Simulation summary

We ran PBEsol on Rb2PdH2 in I4/mmm and found that its cell volume (10 atoms) is 228.2 Å³ and its volume per atom is 22.82 Å³.
We ran WC on NaCl-type NaBr and found that its unit cell volume is 210.8 Å³ and its number of formula units Z is 4.
When BaLiP in P6$_{3}$/mmc is calculated with HSE06, the volume of the conventional unit cell (6 atoms) is 152.4 Å³.
We ran PBEsol on ordered ZnSiAs$_{1.5}$P$_{0.5}$ in C2 and found that its unit cell volume (16 atoms) is 331.0 Å³.